Simulation summary

Ca1 La1 O6 Ti2 (space group P2) by r2SCAN+U => ΔE$_{hull}$ 12 meV/atom, volumetric mass density 5.17 g cm⁻³
Ce3 N11 Si6 (space group P4bm) by r2SCAN meta-GGA => Bader partial charge averaged over Ce sites 1.98 e, Bader partial charge averaged over Si sites 3.18 e, Bader partial charge averaged over N sites -2.28 e
C1 Cr2 P1 Zr1 (space group Cmcm) by r2SCAN meta-GGA => ε$_{2}$^inter(3 eV) 14, ε$_{2}$^inter(5 eV) 10
tetragonal YOF (space group P4/nmm) by r2SCAN meta-GGA => electron effective mass 0.94 m₀
Al2 Ba1 Ga1 Mg1 (space group Imm2) by r2SCAN meta-GGA => elastic tensor component C$_{11}$ 85.8 GPa, elastic tensor component C$_{12}$ 27.3 GPa, elastic tensor component C$_{13}$ 28.7 GPa, elastic tensor component C$_{22}$ 93.5 GPa, elastic tensor component C$_{23}$ 32.0 GPa, elastic tensor component C$_{33}$ 85.3 GPa
Nb4 Ta4 W1 (space group I4/mmm) by r2SCAN meta-GGA => reflectivity for light of wavelength 450 nm 50 %, reflectivity for light of wavelength 550 nm 48 %, reflectivity for light of wavelength 633 nm 51 %, reflectivity for light of wavelength 650 nm 52 %
Ti10TaNb (space group C2/m) by r2SCAN meta-GGA => density of states N(E) averaged over approximately E$_{F}$ ± 0.4 eV 1.457 states/eV per atom
Ag2 Ca6 Pd1 (space group Immm) by r2SCAN meta-GGA => 3d-projected local density of states at the Fermi level per eV per calcium atom 0.54, 4d-projected local density of states at the Fermi level per eV per palladium atom 0.092, 4d-projected local density of states at the Fermi level per eV per silver atom 0.027
B4 In1 Sc3 (space group Pmmm) by HSE06 hybrid DFT => min. optical phonon freq. at Γ (imag. as negative) 134.8 cm-1
B5 H2 In1 O10 (space group C2) by r2SCAN meta-GGA => α$_{e}$ 2.77, electron polaron binding energy 335 meV, electron polaron effective mass 2.3 m₀, Fröhlich α (holes) 7.17, effective longitudinal optical phonon frequency 116 meV
ordered SrSe$_{0.2}$S$_{0.8}$ (space group C2/m), Se-on-S antisite defect (Se$_{S}$), site 4i at 0.4 0 0.1 by r2SCAN+rVV10 with HSE06 band edges => no. of unpaired electrons for defect charge +1 1, no. of unpaired electrons for defect charge 0 0.00
F6 Hf1 Li2 (space group P$\bar{3}$1m), H interstitial defect (H$_{i}$) by r2SCAN with HSE06 band edges => transition level ε(+/-) measured from the VBM 6.68 eV, transition level ε(+/-) measured down from the CBM 3.22 eV
NaBa4Ga2B8O18Br3 (space group P42nm) by r2SCAN meta-GGA => heat of formation -2.69 eV atom⁻¹
ScF$_{3}$(110) on top of Sb$_{2}$Te$_{2}$Se(0001) by r2SCAN+rVV10 => ideal work of separation (W$_{sep}$) 0.15 J m⁻², shortest distance across the interface 3.03 Å, interface dipole potential 0.79 eV
HfZn2Al (space group P4/mmm), (212) surface by DFT (PBEsol) => E$_{surf}$ 2.06 J m⁻²
Ag5 Cu4(010) surface (space group Fmm2), 5.9 Å film by HSE06 hybrid DFT => density of states N(E) averaged over approximately E$_{F}$ ± 0.2 eV 0.298 states/eV per atom
Co2 O24 P6 Te1 Ti3 (space group R3) by r2SCAN+U => magnetic polarization J 0.10 T
Rb2PtCl6 (space group Fm-3m), interstitial Rb by r2SCAN+rVV10 with HSE06 band edges (remark: further charges may be stable) => emission FWHM at 300 K for hole capture in charge state 0 0.47 eV
LiMoOsGa (space group F-43m), on the lattice of LiMoOsAl by HSE06 hybrid DFT => computed energy band gap 0.00 eV
Ba2 Ga1 Sn1 (space group P2$_{1}$/m) by r2SCAN meta-GGA => largest sphere-integrated spin magnetisation 0.15 μB
Fe4 Mn1 V5 (space group P4/mmm) by r2SCAN meta-GGA (remark: doubtful) => heat of formation -0.10 eV atom⁻¹
Pd12Sn3Ge (space group P4/mmm) by r2SCAN meta-GGA => Bader partial charge averaged over Pd sites -0.26 e, Bader partial charge averaged over Sn sites 0.88 e, Bader partial charge averaged over Ge sites 0.48 e
O1 Sn1 (space group Pmn2$_{1}$), mobile electrons by HSE06 with spin–orbit coupling => thermoelectric power at 600 K and a carrier density of 1e+18 cm⁻³ -494 μV/K, thermoelectric power at 600 K and a carrier density of 1e+19 cm⁻³ -301 μV/K, thermoelectric power at 600 K and a carrier density of 1e+20 cm⁻³ -149 μV/K, thermoelectric power at 600 K and a carrier density of 1e+21 cm⁻³ -74 μV/K
Ge1 O5 Y2 (space group Cmc2$_{1}$), -1% biaxial strain in the (001) plane by r2SCAN meta-GGA => cell length a 14.71 Å, lattice parameter b 5.416 Å, c-axis lattice parameter 5.294 Å, volumetric mass density 5.204 g cm⁻³, average nearest-neighbor distance 1.961 Å, shortest bond length from Y to its first coordination sphere 2.182 Å; vs experimental value: unstrained Ge1 O5 Y2 (phase not stated): density 4.83 g/cm³
Fr1 Na1 Po1 (space group P4/nmm) by r2SCAN+rVV10 => average Bader volume per Fr atom 49.0 Å³, average Bader volume per Na atom 11.1 Å³, average Bader volume per Po atom 68.4 Å³
In2 Sc3 Te6 (space group C2/m) by SevenNet-l3i5 (machine-learned potential) => average volume per atom 34.0 Å3/atom
Mg2 Mn1 N2 (space group C2/m) by r2SCAN meta-GGA => splitting between the top valence band and the next same-spin band 0.84 eV
Ba2 Cl1 P7 (space group P2$_{1}$/m) by r2SCAN+rVV10 => ΔE$_{hull}$ 0.0 meV/atom, E$_{coh}$ 4.06 eV atom⁻¹, volumetric mass density 3.47 g cm⁻³
F6 K1 Sr1 Ti1 (space group Imma) by r2SCAN+U => electron effective mass along the a axis 4.5 m₀
Lu2 O4 (space group C2/m), substitutional Cl on the O site (Cl$_{O}$), site 4i at 0.4 0 0.55 by HSE06 hybrid DFT => transition level ε(+/0) measured from the VBM 2.45 eV, donor ionization energy (+/0) 3.48 eV, acceptor ionization energy (0/-) 2.92 eV, transition level ε(0/-) measured down from the CBM 3.01 eV
W3MoSe4S4 (space group P3m1) by r2SCAN+rVV10 => hole effective mass in the ab plane 0.75 m₀, m$_{h}$* (∥ c) 2.6 m₀
Cd1 Pb3 Zr5 (space group P6$_{3}$/mcm) by WC => density of states N(E) averaged over approximately E$_{F}$ ± 0.4 eV 0.789 states/eV per atom